Calculated properties

CaSc₂ThO₆ in Pmc2₁ / r2SCAN / volume per atom: 12.9 Å^3/atom
BaPb₂V₂O₈ in R3̄m / r2SCAN / volume per atom: 14.8 Å^3/atom